Q: What does vdW-DF-cx give for CuF (F-43m)?
A: The conventional cell volume (8 atoms) is 110.4 Å³.

Task: estimate the r2SCAN+D3(BJ)-ATM result for Ti3C2O (C2/m).
Answer: conventional cell volume 238.5 Å³ and number of formula units Z 4

Q: What does PBEsol give for CsRbAgP (Ama2)?
A: The conventional cell volume is 510.8 Å³ and the number of atoms in the cell is 16.

Q: What does r2SCAN give for Sr3Cu2Sn4 (C2/m)?
A: The conventional cell volume is 519.7 Å³ and the number of formula units Z is 2.

Task: estimate the r2SCAN result for tetragonal HfBaN2 (I-42d).
Answer: conventional cell volume 306.3 Å³ and number of atoms in the cell 16

Q: What does r2SCAN give for orthorhombic Al3InN2As2 (Cmm2) (remark: doubtful: it relaxed to a cell whose proportions differ from the given one's by over 8%)?
A: The conventional cell volume is 269.8 Å³ and the number of formula units Z is 2.

Task: estimate the r2SCAN result for LaPdGe2 (Cmcm).
Answer: conventional cell volume (Z = 4) 338.7 Å³

Task: estimate the r2SCAN+rVV10 result for orthorhombic ScZnCsS3 (Cmcm).
Answer: conventional cell volume (Z = 4) 589.9 Å³

Q: What does PBEsol give for rhombohedral AlGdH6 (R-3m)?
A: The conventional cell volume (hexagonal axes, Z = 3) is 200.4 Å³.

Q: What does WC give for orthorhombic Al9WMo2 (Fmmm)?
A: The conventional cell volume is 719.8 Å³ and the number of atoms in the cell is 48.

Task: estimate the SevenNet-0 (machine-learned potential) result for tetragonal Si2ClF5 (I4mm) (remark: doubtful: it relaxed to a cell whose proportions differ from the given one's by over 8%).
Answer: conventional cell volume (16 atoms) 374.8 Å³

Q: What does r2SCAN give for orthorhombic Ni4PdCoPt2Si4 (Pmm2)?
A: The conventional cell volume is 146.5 Å³ and the number of formula units Z is 1.

Q: What does LDA give for VW (Cmme)?
A: The conventional cell volume (Z = 4) is 112.1 Å³ and the volume per atom is 14.02 Å³.

Q: What does optPBE-vdW give for rhombohedral Bi2S3 (R-3c)?
A: The conventional cell volume (hexagonal axes, Z = 6) is 855.4 Å³.

Q: What does r2SCAN give for GaPO4 (Cc)?
A: The conventional cell volume (24 atoms) is 321.1 Å³.

Q: What does HISS give for cubic InMn (Pm-3m) (remark: not the ground state)?
A: The conventional cell volume is 42.56 Å³ and the number of atoms in the cell is 2.

Task: estimate the r2SCAN+U result for tetragonal Mo4AmCeLi2O16 (P-4).
Answer: conventional cell volume (Z = 1) 312.0 Å³

Task: estimate the r2SCAN+rVV10 result for tetragonal CsBrO4 (I41/amd).
Answer: conventional cell volume (Z = 4) 464.9 Å³

Task: estimate the r2SCAN+rVV10 result for TlZnCl3 (P212121).
Answer: conventional cell volume 544.6 Å³, number of formula units Z 4 and volume per atom 27.23 Å³

Q: What does r2SCAN give for rhombohedral Pt3AgCa2 (R-3m)?
A: The conventional cell volume (hexagonal axes, 18 atoms) is 346.5 Å³.

Task: estimate the r2SCAN result for Mn5C2 (C2/c).
Answer: conventional cell volume 289.5 Å³ and number of formula units Z 4

Q: What does HSE06 give for cubic Pd3Hf (Pm-3m)?
A: The conventional cell volume (4 atoms) is 63.14 Å³.

Task: estimate the r2SCAN result for La4Al2S (C2/m).
Answer: conventional cell volume (14 atoms) 429.1 Å³

Q: What does r2SCAN give for cubic Mg2Ca6O (Fm-3m)?
A: The conventional cell volume is 1074 Å³ and the number of atoms in the cell is 36.